First-principles data

DFT (r2SCAN) run on ordered Hf₀.₅Ti₁.₅Bi (space group C2/m, #12) finished: largest spin moment within a sphere = 1.01 μB
r2SCAN+rVV10 run on amorphous 48.4ZrO₂-18.5La₂O₃-24.2HfO₂-8.9Nb₂O₅ (mol%) (remark: a learned potential made the glass) finished: harmonic heat capacity (100 K) = 0.158 J/(g K), harmonic heat capacity (150 K) = 0.237 J/(g K), harmonic heat capacity (200 K) = 0.297 J/(g K), harmonic heat capacity (250 K) = 0.340 J/(g K), harmonic heat capacity (300 K) = 0.371 J/(g K), harmonic heat capacity (400 K) = 0.410 J/(g K)
DFT (r2SCAN) run on Sc₂Ir₂Ga₃Ge (space group Cm, #8) finished: energy of formation = -0.80 eV/atom
r2SCAN+rVV10 run on Tl₂InGaTe₄ (space group I4̄2m, #121) finished: energy of formation = -0.46 eV/atom
r2SCAN+rVV10 with HSE06 band edges run on P-3m1 Ge2Sb2Te5(0001) on Fm-3m PbSe(111) finished: valence offset (film less substrate) = -0.38 eV
DFT-PBEsol run on CuNi₃In₄ (space group Im3̄m, #229) finished: volume = 15.2 Å³/atom
DFT (r2SCAN) run on NpNiAsN (space group P4/nmm, #129) finished: resistivity times mean free path along worst axis = 309 ×10⁻¹⁶ Ω m²
DFT (r2SCAN) run on BaIr₄Ge₆ (space group Fmm2, #42) finished: colour CIELAB (L*) = 75, colour CIELAB (a*) = 0.00, colour CIELAB (b*) = 0.00, colour CIELAB (C*) = 0.00
DFT (r2SCAN) run on Ca₂MgZn₄Si₃ (space group P4̄m2, #115) finished: mean interband ε2 from 800 to 2500 nm = 14
r2SCAN+rVV10 run on In(101) [I4/mmm]/PbTiO₃(100) [P4mm] (remark: this method failed a lab check: work of separation) finished: work of separation = 0.65 J/m²
r2SCAN with spin–orbit coupling run on Ni₆Cu₅Zn (space group Immm, #71) finished: spin magnetisation = 0.14 T
r2SCAN with spin–orbit coupling run on Ga2Te3 (space group Imm2) (remark: The undoped crystal's own electrons and holes change the coefficient by 10 μV/K or more up to 10¹⁸ per cm³ at 600 K and up to 10¹⁹ at 900 K, and the second set's often at heavier doping and lower temperature too. Those values, of which some even have their sign reversed, hang on the gap, and on giving electrons and holes the same relaxation time. r2SCAN usually makes a gap too narrow. HSE06 gives these bands a gap of 0.92 eV) finished: undoped conductivity over relaxation time (a, 300 K) = 0.00020 ×10¹⁸ per Ω m s, undoped conductivity over relaxation time (a, 600 K) = 0.11 ×10¹⁸ per Ω m s, undoped conductivity over relaxation time (a, 900 K) = 1.1 ×10¹⁸ per Ω m s, undoped conductivity over relaxation time (b, 300 K) = 2.9e-05 ×10¹⁸ per Ω m s, undoped conductivity over relaxation time (b, 600 K) = 0.018 ×10¹⁸ per Ω m s, undoped conductivity over relaxation time (b, 900 K) = 0.22 ×10¹⁸ per Ω m s